r²SCAN gives ZnSeO3 (space group Pnma) (calculated at 300 K) a κL of 2.0 W/(m K), a lattice contribution to thermal conductivity in the isotopically pure limit of 2.0 W/(m K), a κph with boundary scattering for 100 nm grains of 1.8 W/(m K), a lattice heat diffusivity of 0.70 mm²/s, a constant-volume heat capacity of 2.83 MJ/(m³ K) and an anharmonic phonon line width in % of frequency (heat-capacity-weighted average) of 4.9.
r²SCAN+rVV10 gives SnTeI6 (space group C2/m) a fraction of incident sunlight absorbed by an opaque specimen of 58 %, a width of the hyperbolic region of 0.50 eV and a mean interband ε″ (800–2500 nm) of 11.